{"formula": "GaTi₄N₃", "sg": "P6₃/mmc", "xc": "r2SCAN meta-GGA", "Ga 4s orbital occupancy per atom": 1.2, "band center ε_4s − E_F of occupied Ga states [eV]": -6.38, "Ga 4p orbital occupancy per atom": 2.3, "band center ε_4p − E_F of occupied Ga states [eV]": -3.05, "Ti 3d orbital occupancy per atom": 2.6, "band center ε_3d − E_F of occupied Ti states [eV]": -3.29}